Calculated properties

Al9Pt2Sr (I41/amd) was studied in DFT-r2SCAN, where its mean Bader charge (Sr) equals 1.30 e, its mean Bader charge (Pt) equals -4.15 e and its mean Bader charge (Al) equals 0.78 e.

LiMg(NH3)2(BH4)3 (P63/m) was studied in DFT-r2SCAN, where its electron mass (in the ab plane) equals 0.84 m_e and its electron mass (along c) equals 0.88 m_e.

Within DFT-r2SCAN, In2Mg15La2 (R-3m) is found to have a plasma frequency of 2.89 eV, a rms Fermi velocity of 5.09 ×10⁵ m/s and a resistivity times mean free path of 31.9 ×10⁻¹⁶ Ω m².

In5Cu (P4/mmm) (-4.5% (100) biaxial strain, out-of-plane dimension fixed) was studied in vdW-DF3-opt1, where its density of states within about 0.2 eV of the Fermi level equals 0.428 states/eV per atom, its energy relative to the unstrained cell equals 38.16 meV/atom and its mean in-plane stress, positive in tension equals -6.068 GPa.

Within DFT-r2SCAN, Y2PtGe6 (Amm2) is found to have an electrons per atom (filled shells, Ge 4p) of 2.7 and a band centre from the Fermi level (filled shells, Ge 4p) of -3.51 eV.

Al2Mg2Te2Se3 (P-3m1) was studied in r2SCAN+rVV10 shifted to the HSE06 gap, where its refractive index at long wavelengths equals 2.48, its electronic permittivity equals 6.14, its refractive index at 589 nm equals 2.64, its birefringence at long wavelengths equals 0.010, its birefringence at 589 nm equals 0.010 and its Abbe number equals 12.

AgYRaS3 (C2/m) was studied in r2SCAN+rVV10, where its hole mass (along b) equals 0.41 m_e, its hole mass (along c) equals 0.77 m_e and its hole mass (normal to the bc plane) equals 18 m_e.

Within DFT-HSE06, InPdTlF6 (C2) is found to have a calculated least direct gap of 3.51 eV, a calculated band gap with spin-orbit coupling of 3.44 eV and a calculated least direct gap with spin-orbit coupling of 3.47 eV.

Within r2SCAN+rVV10, SiH2S (Pmmn) is found to have a hole mass (along b) of 2.2 m_e, a hole mass (along c) of 2.3 m_e and a hole mass (along a) of 3.5 m_e.

Ir3La6Se (P21/m) was studied in DFT-r2SCAN, where its mean Bader basin volume (La) equals 26.0 Å³, its mean Bader basin volume (Ir) equals 35.6 Å³ and its mean Bader basin volume (Se) equals 37.0 Å³.

Within r2SCAN+rVV10, CuRhO2(10-14) [R-3m]/CaSO4(100) [Cmcm] is found to have a work of separation of 0.41 J/m², a shortest distance across of 2.28 Å and an interface dipole of 0.30 eV.

Within r2SCAN+rVV10, CdTl3Na3Cl8 (R-3m) is found to have a nearest neighbours (Cd–Cl) of 2.65 Å, a nearest neighbours (Na–Cl) of 2.78 Å and a nearest neighbours (Tl–Cl) of 3.17 Å.

RhCo5 (P4/mmm) (on the lattice of RhCu5) was studied in DFT-r2SCAN, where its lowest optical phonon at the zone centre (negative if imaginary) equals 100.8 cm⁻¹.

Within a dielectric-dependent hybrid+SOC, the junction between β-Al0.75Ga1.25O3 and β-Al0.5In0.5GaO3 grown on β-Ga2O3(001) is found to have an electron barrier from the first layer into the second of -0.661 eV, a calculated first layer's gap of 5.714 eV and a calculated second layer's gap of 4.815 eV.

RhW5 (P4/mmm) was studied in HSEsol (remark: without LO-TO splitting), where its top optical phonon equals 220 cm⁻¹.

Within DFT-r2SCAN, Zn7Ta6 (R-3m) is found to have a resistivity times mean free path along worst axis of 38.2 ×10⁻¹⁶ Ω m².